Computed values

We ran r²SCAN+rVV10 with HSE06 band edges on the Mo_As defect in InAsS4 [I-4, no. 82] and found that its zero-phonon line for electron capture in charge state +1 is 1.52 eV, its reorganisation energy λ for electron capture by a centre of charge +1 is 0.29 eV, its mean energy of the phonons coupled to electron capture by a center of charge +1 is 32 meV, its lower bound on the HR factor for electron capture at charge +1 is 9.1, its classical barrier height Eb for radiationless electron capture at defect charge +1 is 1.28 eV and its Eem (radiative e⁻ capture, initial charge +1) is 1.23 eV. When Ga on C's site in C [Fd-3m] is calculated with r²SCAN with HSE06 band edges (remark: further charges may be stable), the zero-phonon line for electron capture in charge state 0 is 3.99 eV and the mean energy of the phonons coupled to electron capture by a center of charge 0 is 140 meV. We ran r²SCAN with HSE06 band edges on interstitial O in Hf3SiO8 [I-42m] and found that its zero-phonon line for electron capture in charge state +1 is 5.22 eV, its reorganisation energy λ for electron capture by a centre of charge +1 is 1.31 eV, its mean energy of the phonons coupled to electron capture by a center of charge +1 is 85 meV, its lower bound on the HR factor for electron capture at charge +1 is 15.4, its classical barrier height Eb for radiationless electron capture at defect charge +1 is 2.94 eV and its Eem (radiative e⁻ capture, initial charge +1) is 3.92 eV. We ran r²SCAN with HSE06 band edges on Cl on O's site in BaZn(CO3)F2 [P63/m] (remark: further charges may be stable) and found that its zero-phonon line energy E_ZPL for capture of a hole by the defect with charge -1 is 4.52 eV, its structural relaxation energy after a defect of charge -1 captures a hole is 2.10 eV, its ⟨ħω⟩ (h⁺ capture, initial q = -1) is 62 meV, its classical barrier for nonradiative hole capture in charge state -1 is 0.70 eV, its luminescence peak if a centre of charge -1 captures a hole radiatively is 2.42 eV and its emission FWHM at 300 K for hole capture in charge state -1 is 0.93 eV. We ran r²SCAN with HSE06 band edges on the Be_Al defect in orthorhombic AgAlO2 (remark: further charges may be stable) and found that its zero-phonon line for electron capture in charge state 0 is 1.07 eV, its reorganisation energy λ for electron capture by a centre of charge 0 is 0.99 eV, its mean energy of the phonons coupled to electron capture by a center of charge 0 is 48 meV, its lower bound on the HR factor for electron capture at charge 0 is 20.7 and its classical barrier height Eb for radiationless electron capture at defect charge 0 is 0.00 eV. We ran r²SCAN+rVV10 with HSE06 band edges on O on As's site in Cd2Sn2AsP3 [C2] (remark: further charges may be stable) and found that its zero-phonon line energy E_ZPL for capture of a hole by the defect with charge -1 is 0.69 eV, its structural relaxation energy after a defect of charge -1 captures a hole is 0.24 eV, its ⟨ħω⟩ (h⁺ capture, initial q = -1) is 25 meV, its classical barrier for nonradiative hole capture in charge state -1 is 0.20 eV, its luminescence peak if a centre of charge -1 captures a hole radiatively is 0.45 eV and its emission FWHM at 300 K for hole capture in charge state -1 is 0.27 eV. We ran r²SCAN with HSE06 band edges on the Na_Y defect in C-type Y2O3 (site 8a at 0 0 0) (remark: further charges may be stable) and found that its zero-phonon line for electron capture in charge state -1 is 4.14 eV, its reorganisation energy λ for electron capture by a centre of charge -1 is 1.11 eV, its mean energy of the phonons coupled to electron capture by a center of charge -1 is 49 meV, its lower bound on the HR factor for electron capture at charge -1 is 22.8, its classical barrier height Eb for radiationless electron capture at defect charge -1 is 2.05 eV and its Eem (radiative e⁻ capture, initial charge -1) is 3.02 eV. We ran r²SCAN+rVV10 with HSE06 band edges on the Te_Zn defect in ZnBeTe2 [Pmn2_1, no. 31] and found that its zero-phonon line energy E_ZPL for capture of a hole by the defect with charge -1 is 1.44 eV, its structural relaxation energy after a defect of charge -1 captures a hole is 0.70 eV, its luminescence peak if a centre of charge -1 captures a hole radiatively is 0.74 eV and its emission FWHM at 300 K for hole capture in charge state -1 is 0.45 eV. We ran r²SCAN with HSE06 band edges on the P_Si defect in ordered Ge0.25Si0.75O2 [P3_221, no. 154] (site 3a at 0.73 0 2/3) and found that its zero-phonon line energy E_ZPL for capture of a hole by the defect with charge -1 is 4.86 eV, its structural relaxation energy after a defect of charge -1 captures a hole is 2.07 eV, its luminescence peak if a centre of charge -1 captures a hole radiatively is 2.78 eV and its emission FWHM at 300 K for hole capture in charge state -1 is 0.90 eV. We ran r²SCAN with HSE06 band edges on the Zr_Y defect in xenotime YPO4 [I4_1/amd, no. 141] and found that its zero-phonon line energy E_ZPL for capture of a hole by the defect with charge 0 is 5.18 eV, its structural relaxation energy after a defect of charge 0 captures a hole is 0.93 eV, its ⟨ħω⟩ (h⁺ capture, initial q = 0) is 94 meV, its Huang–Rhys factor (lower bound) for hole capture in the 0 charge state is 9.9, its classical barrier for nonradiative hole capture in charge state 0 is 4.86 eV and its luminescence peak if a centre of charge 0 captures a hole radiatively is 4.25 eV. We ran r²SCAN with HSE06 band edges on the Cl_O defect in tetragonal ErPO4 and found that its zero-phonon line energy E_ZPL for capture of a hole by the defect with charge -1 is 4.09 eV, its structural relaxation energy after a defect of charge -1 captures a hole is 1.83 eV, its ⟨ħω⟩ (h⁺ capture, initial q = -1) is 73 meV, its Huang–Rhys factor (lower bound) for hole capture in the -1 charge state is 24.9, its classical barrier for nonradiative hole capture in charge state -1 is 0.70 eV and its luminescence peak if a centre of charge -1 captures a hole radiatively is 2.27 eV. We ran r²SCAN+rVV10 with HSE06 band edges on interstitial H in BaAgScSe3 [P21/m] and found that its zero-phonon line for electron capture in charge state 0 is 0.85 eV, its reorganisation energy λ for electron capture by a centre of charge 0 is 0.32 eV, its mean energy of the phonons coupled to electron capture by a center of charge 0 is 45 meV, its lower bound on the HR factor for electron capture at charge 0 is 7.0, its classical barrier height Eb for radiationless electron capture at defect charge 0 is 0.22 eV and its Eem (radiative e⁻ capture, initial charge 0) is 0.53 eV. We ran r²SCAN with HSE06 band edges on Mn on Sc's site in zircon-type ScAsO4 [I41/amd] (remark: further charges may be stable) and found that its zero-phonon line for electron capture in charge state 0 is 3.44 eV, its reorganisation energy λ for electron capture by a centre of charge 0 is 1.13 eV, its mean energy of the phonons coupled to electron capture by a center of charge 0 is 67 meV, its lower bound on the HR factor for electron capture at charge 0 is 16.8, its classical barrier height Eb for radiationless electron capture at defect charge 0 is 1.17 eV and its Eem (radiative e⁻ capture, initial charge 0) is 2.30 eV. When F on S's site in Cu3NbSe2S2 [Cmm2] is calculated with r²SCAN with HSE06 band edges, the zero-phonon line energy E_ZPL for capture of a hole by the defect with charge 0 is 1.49 eV, the structural relaxation energy after a defect of charge 0 captures a hole is 0.34 eV, the ⟨ħω⟩ (h⁺ capture, initial q = 0) is 24 meV, the Huang–Rhys factor (lower bound) for hole capture in the 0 charge state is 14.1, the classical barrier for nonradiative hole capture in charge state 0 is 0.97 eV and the luminescence peak if a centre of charge 0 captures a hole radiatively is 1.15 eV. When Tm on K's site in K2TiO3 [Cmcm] is calculated with r²SCAN with HSE06 band edges (remark: further charges may be stable), the zero-phonon line energy E_ZPL for capture of a hole by the defect with charge +1 is 4.36 eV, the structural relaxation energy after a defect of charge +1 captures a hole is 0.99 eV, the ⟨ħω⟩ (h⁺ capture, initial q = +1) is 55 meV, the classical barrier for nonradiative hole capture in charge state +1 is 2.88 eV, the luminescence peak if a centre of charge +1 captures a hole radiatively is 3.37 eV and the emission FWHM at 300 K for hole capture in charge state +1 is 0.62 eV. When the V_S defect in Ag2ZnSiS4 [Pmn2_1, no. 31] (site 2a at 0 0.39 0.85) is calculated with r²SCAN with HSE06 band edges, the zero-phonon line energy E_ZPL for capture of a hole by the defect with charge -1 is 2.14 eV, the structural relaxation energy after a defect of charge -1 captures a hole is 0.62 eV, the ⟨ħω⟩ (h⁺ capture, initial q = -1) is 19 meV, the classical barrier for nonradiative hole capture in charge state -1 is 0.93 eV, the luminescence peak if a centre of charge -1 captures a hole radiatively is 1.52 eV and the emission FWHM at 300 K for hole capture in charge state -1 is 0.43 eV. We ran r²SCAN with HSE06 band edges on the V_O defect in two-layer pseudowollastonite (CaSiO3) (site 8f at 0.23 0.4 0.39) (remark: further charges may be stable) and found that its zero-phonon line for electron capture in charge state +1 is 3.49 eV, its reorganisation energy λ for electron capture by a centre of charge +1 is 1.60 eV, its mean energy of the phonons coupled to electron capture by a center of charge +1 is 71 meV, its lower bound on the HR factor for electron capture at charge +1 is 22.5, its classical barrier height Eb for radiationless electron capture at defect charge +1 is 0.56 eV and its Eem (radiative e⁻ capture, initial charge +1) is 1.89 eV. We ran r²SCAN with HSE06 band edges on the Ni_Zn defect in CaZn3O4 [Cm, no. 8] (site 2a at 0.24 0 0.89) (remark: further charges may be stable) and found that its zero-phonon line energy E_ZPL for capture of a hole by the defect with charge 0 is 1.60 eV, its structural relaxation energy after a defect of charge 0 captures a hole is 0.69 eV, its ⟨ħω⟩ (h⁺ capture, initial q = 0) is 54 meV, its Huang–Rhys factor (lower bound) for hole capture in the 0 charge state is 12.8 and its luminescence peak if a centre of charge 0 captures a hole radiatively is 0.91 eV. We ran r²SCAN with HSE06 band edges on the Ti_W defect in Ti3W(PO4)6 [R3, no. 146] and found that its zero-phonon line for electron capture in charge state -1 is 2.55 eV, its reorganisation energy λ for electron capture by a centre of charge -1 is 1.23 eV, its mean energy of the phonons coupled to electron capture by a center of charge -1 is 79 meV, its lower bound on the HR factor for electron capture at charge -1 is 15.5, its classical barrier height Eb for radiationless electron capture at defect charge -1 is 0.35 eV and its Eem (radiative e⁻ capture, initial charge -1) is 1.32 eV. When Al vacancy in CaAl2SiO6 [Cc] (site 4a at 0.01 0.41 0.52) is calculated with r²SCAN with HSE06 band edges, the zero-phonon line for electron capture in charge state -2 is 3.17 eV, the reorganisation energy λ for electron capture by a centre of charge -2 is 1.21 eV, the mean energy of the phonons coupled to electron capture by a center of charge -2 is 72 meV, the lower bound on the HR factor for electron capture at charge -2 is 16.7, the classical barrier height Eb for radiationless electron capture at defect charge -2 is 0.79 eV and the Eem (radiative e⁻ capture, initial charge -2) is 1.96 eV. When the Se_i defect in ThOSe [P4/nmm, no. 129] is calculated with r²SCAN with HSE06 band edges (remark: further charges may be stable), the zero-phonon line for electron capture in charge state +2 is 1.20 eV and the reorganisation energy λ for electron capture by a centre of charge +2 is 1.02 eV. When the Ga_Sn defect in cassiterite (SnO2) is calculated with hybrid DFT (HSE06) (remark: further charges may be stable), the zero-phonon line for electron capture in charge state 0 is 2.14 eV, the reorganisation energy λ for electron capture by a centre of charge 0 is 1.25 eV, the mean energy of the phonons coupled to electron capture by a center of charge 0 is 52 meV, the lower bound on the HR factor for electron capture at charge 0 is 23.9, the classical barrier height Eb for radiationless electron capture at defect charge 0 is 0.16 eV and the Eem (radiative e⁻ capture, initial charge 0) is 0.89 eV. When the Hf_Si defect in sinoite (Si2ON2) is calculated with r²SCAN with HSE06 band edges, the zero-phonon line energy E_ZPL for capture of a hole by the defect with charge -2 is 5.14 eV, the structural relaxation energy after a defect of charge -2 captures a hole is 2.85 eV, the luminescence peak if a centre of charge -2 captures a hole radiatively is 2.30 eV and the emission FWHM at 300 K for hole capture in charge state -2 is 0.99 eV. We ran r²SCAN with HSE06 band edges on the C_O defect in MgSeO4 [Cmcm, no. 63] (site 8g at 0.25 0.47 0.25) and found that its zero-phonon line for electron capture in charge state +2 is 3.36 eV and its classical barrier height Eb for radiationless electron capture at defect charge +2 is 0.13 eV. We ran r²SCAN with HSE06 band edges on the Ti_i defect in In2Ti2O7 [C2/m, no. 12] and found that its zero-phonon line energy E_ZPL for capture of a hole by the defect with charge +3 is 2.81 eV, its structural relaxation energy after a defect of charge +3 captures a hole is 1.08 eV, its ⟨ħω⟩ (h⁺ capture, initial q = +3) is 68 meV, its Huang–Rhys factor (lower bound) for hole capture in the +3 charge state is 16.0, its classical barrier for nonradiative hole capture in charge state +3 is 0.69 eV and its luminescence peak if a centre of charge +3 captures a hole radiatively is 1.72 eV. We ran r²SCAN+rVV10 with HSE06 band edges on the S_Bi defect in BiInS3 [Pnma, no. 62] (remark: further charges may be stable) and found that its zero-phonon line energy E_ZPL for capture of a hole by the defect with charge -1 is 1.11 eV, its structural relaxation energy after a defect of charge -1 captures a hole is 0.39 eV, its ⟨ħω⟩ (h⁺ capture, initial q = -1) is 19 meV, its Huang–Rhys factor (lower bound) for hole capture in the -1 charge state is 20.3, its classical barrier for nonradiative hole capture in charge state -1 is 0.34 eV and its luminescence peak if a centre of charge -1 captures a hole radiatively is 0.72 eV. When the Se_Zn defect in ordered ZnSe0.75S0.25 [P-43m, no. 215] is calculated with r²SCAN with HSE06 band edges (remark: further charges may be stable), the zero-phonon line energy E_ZPL for capture of a hole by the defect with charge -2 is 1.89 eV, the structural relaxation energy after a defect of charge -2 captures a hole is 0.60 eV, the ⟨ħω⟩ (h⁺ capture, initial q = -2) is 16 meV, the Huang–Rhys factor (lower bound) for hole capture in the -2 charge state is 38.5, the classical barrier for nonradiative hole capture in charge state -2 is 0.69 eV and the luminescence peak if a centre of charge -2 captures a hole radiatively is 1.29 eV. We ran r²SCAN+rVV10 with HSE06 band edges on the Pm_Ge defect in BaGeSiS4 [P2_1/m, no. 11] and found that its zero-phonon line energy E_ZPL for capture of a hole by the defect with charge 0 is 2.66 eV, its structural relaxation energy after a defect of charge 0 captures a hole is 0.85 eV, its ⟨ħω⟩ (h⁺ capture, initial q = 0) is 32 meV, its Huang–Rhys factor (lower bound) for hole capture in the 0 charge state is 26.9, its classical barrier for nonradiative hole capture in charge state 0 is 0.96 eV and its luminescence peak if a centre of charge 0 captures a hole radiatively is 1.81 eV. We ran r²SCAN with HSE06 band edges on the Li_Ca defect in PbSb2O6-type CaSb2O6 [P-31m, no. 162] and found that its zero-phonon line for electron capture in charge state 0 is 3.40 eV, its reorganisation energy λ for electron capture by a centre of charge 0 is 1.22 eV, its mean energy of the phonons coupled to electron capture by a center of charge 0 is 58 meV, its lower bound on the HR factor for electron capture at charge 0 is 21.0, its classical barrier height Eb for radiationless electron capture at defect charge 0 is 0.97 eV and its Eem (radiative e⁻ capture, initial charge 0) is 2.18 eV. We ran r²SCAN with HSE06 band edges on the Cl_O defect in benitoite-type BaSi4O9 (site 12l at 0.11 0.44 0.11) and found that its zero-phonon line energy E_ZPL for capture of a hole by the defect with charge -1 is 4.01 eV, its structural relaxation energy after a defect of charge -1 captures a hole is 1.92 eV, its ⟨ħω⟩ (h⁺ capture, initial q = -1) is 61 meV, its Huang–Rhys factor (lower bound) for hole capture in the -1 charge state is 31.3, its classical barrier for nonradiative hole capture in charge state -1 is 0.57 eV and its luminescence peak if a centre of charge -1 captures a hole radiatively is 2.10 eV. We ran r²SCAN with HSE06 band edges on the V_Mo defect in BaMo3O10 [P2_1/c, no. 14] (site 4e at 0.28 0.14 0.6) and found that its zero-phonon line for electron capture in charge state -1 is 2.03 eV, its reorganisation energy λ for electron capture by a centre of charge -1 is 1.45 eV, its mean energy of the phonons coupled to electron capture by a center of charge -1 is 56 meV, its lower bound on the HR factor for electron capture at charge -1 is 25.8 and its classical barrier height Eb for radiationless electron capture at defect charge -1 is 0.06 eV. We ran r²SCAN with HSE06 band edges on the V_S defect in CuBSeS [Cc, no. 9] and found that its zero-phonon line energy E_ZPL for capture of a hole by the defect with charge -1 is 1.21 eV, its structural relaxation energy after a defect of charge -1 captures a hole is 0.20 eV, its ⟨ħω⟩ (h⁺ capture, initial q = -1) is 48 meV, its Huang–Rhys factor (lower bound) for hole capture in the -1 charge state is 4.2, its classical barrier for nonradiative hole capture in charge state -1 is 1.28 eV and its luminescence peak if a centre of charge -1 captures a hole radiatively is 1.01 eV.